{"compound": "NbSe3", "space_group": "P2_1/m, No. 11", "method": "r2SCAN+rVV10", "worst-axis ρ_0λ [×10⁻¹⁶ Ω m²]": 191}
{"compound": "CaPd2Ga", "space_group": "R-3m, No. 166", "method": "DFT (r2SCAN)", "worst-axis ρ_0λ [×10⁻¹⁶ Ω m²]": 18.7}
{"compound": "Sc5RhPd2", "space_group": "Pbam, No. 55", "method": "DFT (r2SCAN)", "worst-axis ρ_0λ [×10⁻¹⁶ Ω m²]": 36.1}
{"compound": "TaIr2Cu", "space_group": "I4/mmm", "method": "DFT (r2SCAN)", "worst-axis ρ_0λ [×10⁻¹⁶ Ω m²]": 13.6}
{"compound": "Mg2Ni4Ga3", "space_group": "Cmce, No. 64", "method": "DFT (r2SCAN)", "worst-axis ρ_0λ [×10⁻¹⁶ Ω m²]": 16.9}
{"compound": "MoIrZn", "space_group": "P4mm, No. 99", "method": "DFT (r2SCAN)", "worst-axis ρ_0λ [×10⁻¹⁶ Ω m²]": 31.1}
{"compound": "Ba6PdPt2Ag", "space_group": "R3, No. 146", "method": "DFT (r2SCAN)", "worst-axis ρ_0λ [×10⁻¹⁶ Ω m²]": 41.9}
{"compound": "CoNiZn6", "space_group": "I4/mmm", "method": "DFT (r2SCAN)", "worst-axis ρ_0λ [×10⁻¹⁶ Ω m²]": 13.3}
{"compound": "V3PdAu", "space_group": "I4mm, No. 107", "method": "DFT (r2SCAN)", "worst-axis ρ_0λ [×10⁻¹⁶ Ω m²]": 27.8}
{"compound": "Bi3ScO7", "space_group": "C2221", "method": "DFT (r2SCAN)", "worst-axis ρ_0λ [×10⁻¹⁶ Ω m²]": 778}
{"compound": "SrCoGe", "space_group": "P4/nmm", "method": "r2SCAN+rVV10", "worst-axis ρ_0λ [×10⁻¹⁶ Ω m²]": 28.6}
{"compound": "Sc3PTe2", "space_group": "C2/c, No. 15", "method": "DFT (r2SCAN)", "worst-axis ρ_0λ [×10⁻¹⁶ Ω m²]": 33.6}
{"compound": "YIrSi2", "space_group": "Cmcm, No. 63", "method": "DFT (r2SCAN)", "worst-axis ρ_0λ [×10⁻¹⁶ Ω m²]": 40.6}
{"compound": "MgZr2Rh2", "space_group": "Immm", "method": "DFT (r2SCAN)", "worst-axis ρ_0λ [×10⁻¹⁶ Ω m²]": 16.0}
{"compound": "Co2Pd6Cu", "space_group": "P-6m2, No. 187", "method": "DFT (r2SCAN)", "worst-axis ρ_0λ [×10⁻¹⁶ Ω m²]": 42.5}
{"compound": "Sc3Fe7Ga2", "space_group": "R-3m, No. 166", "method": "DFT (r2SCAN)", "worst-axis ρ_0λ [×10⁻¹⁶ Ω m²]": 20.6, "charge-current spin polarization P_j [%]": 58}